First-principles data

compound; space group; case; functional; remark; result
Al₃AgSc₆; P2₁/m, monoclinic; -; r2SCAN; -; "states at the Fermi level per eV per atom of its element (Sc 3d) 0.81; states at the Fermi level per eV per atom of its element (Ag 4d) 0.079; states at the Fermi level per eV per atom of its element (Al 3p) 0.24"
Li2CrF6; P42/mnm; Zn substituting for Li, 1 in 8; r2SCAN; doubtful; substitution energy 0.4 eV
ZnPbSeTe; P3m1, trigonal; 2D slab, 3 layers; r²SCAN+D3(BJ); -; hole mass (harmonic mean over directions) 0.862 m_e
Zn₉Ir₂Y₃; Immm, orthorhombic; -; r2SCAN; -; bulk modulus 102 GPa
karrooite (magnesium dititanate); -; -; r²SCAN, from the elastic constants; -; "longitudinal sound speed of a polycrystal 8.82 km/s; shear sound speed of a polycrystal 4.67 km/s; Debye temperature from the elastic constants 690 K"
AgPdS₂O₈; C2/m, monoclinic; -; HSE06; -; "electronic permittivity 4.64; refractive index 2.15; birefringence 0.485; reflectance below the gap 0.134; electronic polarisability 20.2 Å³ per formula unit"
Bi₂SrRa₃O₉; P-3m1, trigonal; -; r2SCAN; -; "electron density of states mass 0.24 m_e; effective density of conduction states at 300 K 2.9e+18 per cm³; distance to the next conduction band 4.14 eV; hole mass 2.9 m_e; hole density of states mass 8.4 m_e; effective density of valence states at 300 K 6.1e+20 per cm³"
BeCdTe₂; I-42d, tetragonal; -; r²SCAN+rVV10; -; "field gradient Vzz (Cd) 3.64 ×10²¹ V/m²; field gradient's asymmetry (Cd) 0.00; field gradient Vzz (Be) -0.029 ×10²¹ V/m²; field gradient's asymmetry (Be) 0.00; quadrupole coupling size (Be) 0.038 MHz; highest NQR line (Be) 0.019 MHz"
ZnPd₇Sb₂Te₂; I4/mmm, tetragonal; -; r2SCAN; -; states at the Fermi level 0.37 per eV per atom
Sn₃Ta₁₃; Pmmm, orthorhombic; -; r2SCAN; -; energy of formation -0.1 eV per atom
2H-WSe2; P63/mmc; interstitial Na, in the growth that favours it most; r²SCAN+rVV10 with HSE06 band edges; -; "formation energy with Fermi level at valence band top (charge +1) 0.62 eV; formation energy with Fermi level at valence band top (charge 0) 2.07 eV"
OsSr₃NaO₆; R-3c, rhombohedral; -; r2SCAN; -; mean electron mass 5.20 electron masses